Calculations on the point defect Sb(Cd) in CdAg2SiS4 in Pmn21, No. 31 (1 of 4 replaced) with TASK yield a total spin magnetic moment of the cell of 1 Bohr magnetons and a maximum spin magnetic moment on a single atom of 0.362 Bohr magnetons.
With r²SCAN, we obtain for the neutral point defect Vac(N) (next to 3 Al) in Al2GaYN4 in Pm, No. 6 (supercell size: 32 atoms) a total spin magnetic moment of the cell of 1 Bohr magnetons and a maximum spin magnetic moment on a single atom of 0.072 Bohr magnetons.
With PBEsol, we obtain for the point defect W(Cu) (site 2 of 2) in kesterite-type ZnCu2GeTe4 (1 of 8 replaced) (remark: doubtful) a total spin magnetic moment of the cell of 0.998 Bohr magnetons.
Calculations on the point defect As(Te) (next to 1 Bi and 5 Sb) in a sheet of BiSb3Se4Te2 (1 of 4 replaced) with LAK (remark: doubtful: the moment doesn't fit the electron count, so bands are partly filled on this k-mesh) yield a total spin magnetic moment of the cell of 0.778 Bohr magnetons and a maximum spin magnetic moment on a single atom of 0.132 Bohr magnetons.
With optB86b-vdW, we obtain for the point defect Cu(Zn) (3-fold site) in WZn2MgO6 in R3, No. 146 (1 of 8 replaced) a total spin magnetic moment of the cell of 1.002 Bohr magnetons and a maximum spin magnetic moment on a single atom of 0.589 Bohr magnetons.
With BLYP, we obtain for the point defect Ru(Cd) in rocksalt cadmium monosulfide in Fm-3m, No. 225 (1 of 27 replaced) (remark: doubtful: the moment doesn't fit the electron count, so bands are partly filled on this k-mesh) a total spin magnetic moment of the cell of 0.750 Bohr magnetons and a maximum spin magnetic moment on a single atom of 0.511 Bohr magnetons.
Calculations on the neutral point defect Vac(Sb) in LaSr2SbO6 in P21/c, No. 14 (supercell size: 40 atoms) with r2SCAN+rVV10 yield a total spin magnetic moment of the cell of 5 Bohr magnetons and a maximum spin magnetic moment on a single atom of 0.771 Bohr magnetons.
With PBEsol, we obtain for the point defect Se(Cl) in CoNa2F2Cl2 in C2/m, No. 12 (1 of 8 replaced) (remark: doubtful: the moment doesn't fit the electron count, so bands are partly filled on this k-mesh) a total spin magnetic moment of the cell of 12.34 Bohr magnetons and a maximum spin magnetic moment on a single atom of 2.576 Bohr magnetons.
With r2SCAN+rVV10, we obtain for the neutral point defect Vac(I) (site 4 of 6) in AlInI4 in P21/m, No. 11 (supercell size: 24 atoms) a total spin magnetic moment of the cell of 1 Bohr magnetons and a maximum spin magnetic moment on a single atom of 0.305 Bohr magnetons.
With TASK, we obtain for the neutral point defect Vac(Cd) in CdCaPH in P63mc, No. 186 (supercell size: 32 atoms) (remark: doubtful: the moment doesn't fit the electron count, so bands are partly filled on this k-mesh) a total spin magnetic moment of the cell of 1.549 Bohr magnetons and a maximum spin magnetic moment on a single atom of 0.195 Bohr magnetons.
With HSE06, we obtain for the neutral point defect H(i) in PtCo2FeN in P4/mmm, No. 123 (supercell size: 30 atoms) a total spin magnetic moment of the cell of 41.9 Bohr magnetons and a maximum spin magnetic moment on a single atom of 3.236 Bohr magnetons.
Calculations on N substituting for O (5-fold site) in Na2AuCoO4 in Amm2 (1 in 16) with r2SCAN+rVV10 (remark: not the ground state) yield a total spin magnetic moment of the cell of 9 Bohr magnetons and a maximum spin magnetic moment on a single atom of 1.932 Bohr magnetons.